{"compound": "niobium diphosphide", "space_group": "C2/m", "method": "r2SCAN meta-GGA", "Hill shear modulus [GPa]": 111.2, "Hill-averaged Young's modulus [GPa]": 271.1, "Poisson's ratio from the Hill-averaged bulk and shear moduli": 0.219, "polycrystalline longitudinal sound velocity [km s⁻¹]": 7.605, "shear sound speed (polycrystalline) [km s⁻¹]": 4.564, "elastic Debye temperature θD [K]": 595.9}
{"compound": "ScZr3N4", "space_group": "Cmmm", "method": "PET-OMat-S (machine-learned potential)", "Hill shear modulus [GPa]": 144.3, "Hill-averaged Young's modulus [GPa]": 356.9, "Poisson's ratio from the Hill-averaged bulk and shear moduli": 0.236, "polycrystalline longitudinal sound velocity [km s⁻¹]": 8.021, "shear sound speed (polycrystalline) [km s⁻¹]": 4.713, "elastic Debye temperature θD [K]": 680.0}
{"compound": "Ni7Mo2", "space_group": "C2/m", "method": "SevenNet-l3i5 (machine-learned potential)", "Hill shear modulus [GPa]": 61.15, "Hill-averaged Young's modulus [GPa]": 166.9, "Poisson's ratio from the Hill-averaged bulk and shear moduli": 0.365, "polycrystalline longitudinal sound velocity [km s⁻¹]": 5.502, "shear sound speed (polycrystalline) [km s⁻¹]": 2.540, "elastic Debye temperature θD [K]": 374.9}
{"compound": "Al2CoMnAg4S8", "space_group": "C2", "method": "MACE-MPA-0 (machine-learned potential)", "Hill shear modulus [GPa]": 13.04, "Hill-averaged Young's modulus [GPa]": 36.48, "maximum phonon frequency at Γ (simulation cell) [cm⁻¹]": 389.9, "alloy formation enthalpy from the I-4 parent compounds Ag2MnAlS4 and Ag2CoAlS4 [meV per atom]": 1.168, "Poisson's ratio from the Hill-averaged bulk and shear moduli": 0.399, "polycrystalline longitudinal sound velocity [km s⁻¹]": 4.328}
{"compound": "NbTaAs4", "space_group": "Cm", "method": "GAM", "Hill shear modulus [GPa]": 91.30, "Hill-averaged Young's modulus [GPa]": 213.3, "Poisson's ratio from the Hill-averaged bulk and shear moduli": 0.168, "polycrystalline longitudinal sound velocity [km s⁻¹]": 5.083, "shear sound speed (polycrystalline) [km s⁻¹]": 3.212, "elastic Debye temperature θD [K]": 401.9}
{"compound": "Ga5Co2Ba", "space_group": "Immm", "method": "SevenNet-l3i5 (machine-learned potential)", "Hill shear modulus [GPa]": 23.40, "Hill-averaged Young's modulus [GPa]": 61.65, "Poisson's ratio from the Hill-averaged bulk and shear moduli": 0.317, "polycrystalline longitudinal sound velocity [km s⁻¹]": 3.610, "shear sound speed (polycrystalline) [km s⁻¹]": 1.867, "elastic Debye temperature θD [K]": 234.6}
{"compound": "MnCa2Br6", "space_group": "R-3", "method": "BEEF-vdW", "Hill shear modulus [GPa]": 6.88, "Hill-averaged Young's modulus [GPa]": 17.67, "second-order elastic constant C11 [GPa]": 38.62, "second-order elastic constant C12 [GPa]": 10.95, "second-order elastic constant C13 [GPa]": 5.70, "second-order elastic constant C33 [GPa]": 15.40}
{"compound": "ZrNbCGe", "space_group": "P-6m2", "method": "MACE-MPA-0 (machine-learned potential)", "Hill shear modulus [GPa]": 84.33, "Hill-averaged Young's modulus [GPa]": 218.4, "second-order elastic constant C11 [GPa]": 275.8, "second-order elastic constant C12 [GPa]": 118.2, "second-order elastic constant C13 [GPa]": 136.0, "second-order elastic constant C33 [GPa]": 268.7}
{"compound": "PdPtW", "space_group": "Imm2", "method": "MACE-MPA-0 (machine-learned potential)", "Hill shear modulus [GPa]": 131.5, "Hill-averaged Young's modulus [GPa]": 343.6, "maximum phonon frequency at Γ (simulation cell) [cm⁻¹]": 185.8, "Poisson's ratio from the Hill-averaged bulk and shear moduli": 0.307, "polycrystalline longitudinal sound velocity [km s⁻¹]": 5.186, "shear sound speed (polycrystalline) [km s⁻¹]": 2.739}
{"compound": "Al2BeTe2Se2", "space_group": "P1", "method": "PET-OMat-S (machine-learned potential)", "Hill shear modulus [GPa]": 25.57, "Hill-averaged Young's modulus [GPa]": 62.77, "maximum phonon frequency at Γ (simulation cell) [cm⁻¹]": 466.6, "alloy formation enthalpy from the I-4 parent compounds BeAl2Te4 and BeAl2Se4 [meV per atom]": 14.80, "Poisson's ratio from the Hill-averaged bulk and shear moduli": 0.228, "polycrystalline longitudinal sound velocity [km s⁻¹]": 4.096}
{"compound": "Al4SnSiS2", "space_group": "I-4", "method": "PET-OMat-S (machine-learned potential)", "Hill shear modulus [GPa]": 29.66, "Hill-averaged Young's modulus [GPa]": 75.55, "second-order elastic constant C11 [GPa]": 81.03, "second-order elastic constant C12 [GPa]": 46.01, "second-order elastic constant C13 [GPa]": 40.33, "second-order elastic constant C33 [GPa]": 85.46}
{"compound": "iron palladium", "space_group": "Pmma", "method": "EAM (force field)", "Hill shear modulus [GPa]": 46.27, "Hill-averaged Young's modulus [GPa]": 127.1, "Poisson's ratio from the Hill-averaged bulk and shear moduli": 0.374, "polycrystalline longitudinal sound velocity [km s⁻¹]": 4.775, "shear sound speed (polycrystalline) [km s⁻¹]": 2.144, "elastic Debye temperature θD [K]": 303.3}